Calculated properties

| Formula | Symmetry | Method | Remark | Result |
|---|---|---|---|---|
| orthorhombic Ag1 Ba1 La1 Se1 Te2 | #63 | r2SCAN + SOC | - | magnitude of the valence-band spin splitting 0.00 meV; α (VB spin splitting) 0.00 eV Å; energy separation of the spin-split conduction bands 0.00 meV; linear spin-splitting coefficient of the conduction band 0.00 eV Å |
| rhombohedral Au2 Ti3 V3 | #155 | DFT-r2SCAN | - | computed energy gap including spin-orbit interaction 0.00 eV |
| hexagonal molybdenum dinitride (MoN2) | #187 | r2SCAN + SOC | The undoped crystal's own electrons and holes change the coefficient by 10 μV/K or more up to 10¹⁸ per cm³ at 900 K, and the second set's often at heavier doping and lower temperature too. Those values hang on the gap, and on giving electrons and holes the same relaxation time. r2SCAN usually makes a gap too narrow. HSE06 gives these bands a gap of 1.17 eV | Seebeck coefficient α at 600 K without doping 193 μV K⁻¹; Seebeck coefficient α at 900 K without doping 141 μV K⁻¹ |
| orthorhombic Cu1 In1 S1 Se1 | #24 | TASK | - | TASK-calculated energy separation between the lowest direct gap and the fundamental gap 0.00 eV |
| monoclinic Na2 O3 Zn2 | #14 | DFT-r2SCAN | - | computed energy band gap 1.6 eV |
| rhombohedral Ge1 S1 Se1 Sn1 | #160 | r2SCAN+rVV10 | - | a-axis lattice thermal conductivity at 300 K (r2SCAN, phonon BTE) 6.76 W/mK; κ_L along b at 300 K (r2SCAN, phonon BTE) 6.76 W/mK; lattice thermal conductivity κ_L in the c direction at 300 K from the phonon BTE with the r2SCAN functional 0.95 W/mK; phonon mean-free-path at a normalised accumulated thermal conductivity of 0.5 at 300 K (Peierls–Boltzmann equation, r²SCAN) 28.9 nm; direction-averaged phonon thermal conductivity of the isotopically pure crystal at 300 K from the Boltzmann transport equation with r2SCAN 4.93 W/mK; Γ_4ph/Γ_total of heat-carrying phonons at 300 K (r2SCAN, BTE) 6.5 % |
| monoclinic nickel metaborate (NiB2O4) | #15 | r2SCAN+U | - | elastic constant C46 -19.1 GPa |
| Ba4Cu3Ge20 | Pm-3n | RPBE | - | enthalpy of formation -0.3 eV/atom |
| triclinic F1 O3 Ta1 Zn1 | #2 | DFT-HSE06 | - | computed direct band gap 6.18 eV; computed energy gap including spin-orbit interaction 6.00 eV; computed spin-orbit-corrected direct band-gap energy 6.16 eV |
| rhombohedral Ga4 La1 Pd2 Rh1 | #166 | DFT-r2SCAN | - | resistivity × MFP, worst axis 38.8 ×10⁻¹⁶ Ω m² |
| orthorhombic thallium(III) fluoride (TlF3) | #62 | DFT-r2SCAN | - | nearest-neighbour Tl–F distance 2.14 Å |
| Y2RuZn | P4/mmm | DFT (LDA) | - | mean atomic volume 20 A^3/atom |